First-principles data

Task: estimate the BEEF-vdW result for the Ir-Pt compound IrPt2 [P-3m1].
Answer: unit-cell volume 46.44 Å³, number of formula units Z 1 and volume per atom 15.48 Å³

Task: estimate the r2SCAN+SOC result for lanthanum hafnium oxide (La2HfO2) [I4/mmm].
Answer: unit-cell volume 256.4 Å³ and number of formula units Z 2

Task: estimate the r2SCAN+rVV10 result for CdSb2S4 [C2/m].
Answer: unit-cell volume 687.4 Å³, number of atoms in the cell 28 and volume per atom 24.55 Å³

Q: What does r2SCAN give for titanium iron sulfide (Ti4FeS4) [I4/m]?
A: The unit-cell volume is 282.9 Å³, the number of formula units Z is 2 and the volume per atom is 15.72 Å³.

Task: estimate the PET-OMat-S (machine-learned potential) result for Ti4FeNi [P4/mmm].
Answer: unit-cell volume 86.22 Å³ and number of formula units Z 1

Task: estimate the PBEsol result for MgCdO2 [Pmmn].
Answer: unit-cell volume (8 atoms) 90.27 Å³

Task: estimate the GFN1-xTB (tight binding) result for BC8 Sn.
Answer: unit-cell volume (16 atoms) 479.6 Å³

Task: estimate the LDA result for copper tin sulfide (Cu3Sn2S2) [R-3m].
Answer: unit-cell volume (hexagonal axes, 21 atoms) 345.5 Å³ and volume per atom 16.45 Å³